Calculated properties

formula & space group & functional & result \\
\hline
Al3GaN4 & Pm-3m & DFT-PBEsol & conventional cell volume 68.66 Å³; number of formula units Z 1 \\
Ca3AsCl3 & Pm-3m & PET-OMat-S+D3(BJ) (machine-learned potential) & conventional cell volume 185.7 Å³; number of formula units Z 1 \\
NbW3Se8 & Pmm2 & r2SCAN+D3(BJ) & conventional cell volume (12 atoms) 249.8 Å³ \\
PdAuSn2 & P-3m1 & DFT-PBEsol & conventional cell volume (4 atoms) 83.64 Å³ \\
Ta2Mo2CN & P-3m1 & DFT-PBEsol & conventional cell volume (6 atoms) 77.18 Å³ \\
IrSnTe4 & P2/m & r2SCAN+D3(BJ) & conventional cell volume (Z = 1) 162.9 Å³; volume per atom 27.15 Å³ \\
silver orthovanadate & Imm2 & DFT-PBEsol & conventional cell volume 247.8 Å³; number of atoms in the cell 16 \\
TaMnPt6 & P4/mmm & SevenNet-0 (machine-learned potential) & conventional cell volume 125.8 Å³; number of formula units Z 1 \\
YFe2Si2 & I4/mmm & PET-OMat-S (machine-learned potential) & conventional cell volume 149.0 Å³; number of atoms in the cell 10; volume per atom 14.90 Å³ \\
LaCdZnAl2 & I-4m2 & SOGGA & conventional cell volume 208.1 Å³; number of formula units Z 2; volume per atom 20.81 Å³ \\
Fe3Pd2Pt & P4/mmm & DFT-r2SCAN & conventional cell volume (Z = 1) 82.62 Å³ \\
Mg3Hg5S8 & R3m & PET-OMAD-S (machine-learned potential) & conventional cell volume (hexagonal axes) 1162 Å³; number of formula units Z 3 \\
Li8WO6 & R-3 & PET-OMAD-S (machine-learned potential) & conventional cell volume (hexagonal axes, 45 atoms) 379.9 Å³; volume per atom 8.443 Å³ \\
hydroromarchite (Sn3O2(OH)2) & - & r2SCAN+rVV10 & conventional cell volume (Z = 4) 549.7 Å³; volume per atom 15.27 Å³ \\
Cu2VO3(AsO4) & Cm & r2SCAN+U & conventional cell volume 273.2 Å³; number of formula units Z 2 \\
AgWO3 & Pm-3m & r2SCANh & conventional cell volume (5 atoms) 58.65 Å³ \\